When gallium sesquisulfide (Ga₂S₃) in Imm2 is calculated with DFT-HSE06, the calculated energy gap is 2.56 eV. As measured, Ga2S3 (Cc) has a band gap of 2.8 eV.

When C16H16CdO10S in C2 is calculated with DFT-HSE06, the calculated energy gap is 4.60 eV.

We ran DFT-HSE06 on SrGdAuTe₃ in Cmcm and found that its calculated energy gap is 1.17 eV.

When La4Ga2C in I4/mmm is calculated with DFT-r2SCAN, the calculated energy gap is 0.00 eV.

We ran DFT-HSE06 on Sr₂NiNpS₅ in Cmc2₁ and found that its calculated energy gap is 1.92 eV.

When indium monoselenide (InSe) in C2/m (+1% uniaxial strain parallel to [100]) is calculated with EV93, the calculated energy gap is 1.52 eV. In the lab, unstrained InSe (phase not stated) shows a band gap of 1.2 eV.

We ran HISS on AsTeS₂ in P1 and found that its calculated energy gap is 1.35 eV.

When Mg₃CdBr₈ in R3̄m is calculated with r²SCAN+rVV10, the calculated energy gap is 3.81 eV.

We ran DFT-HSE06 on Ni₄Pd₄Pt in I4/mmm and found that its calculated energy gap is 0.00 eV.

When Sr2OTe in P4/nmm is calculated with HSEsol, the calculated energy gap is 1.87 eV.

When Cd₂Zn₃Te₅ in I4̄m2 is calculated with DFT-HSE06, the calculated energy gap is 1.85 eV. As measured, Cd0.4Zn0.6Te (alloy, zinc blende, F-43m) has an optical gap of 1.7 eV (film, direct; thermally evaporated, annealed at 400 C in Ar, UV-VIS-NIR spectroscopy).

We ran r²SCANh on Cs₃ClI₂ in P3̄m1 and found that its calculated energy gap is 5.01 eV.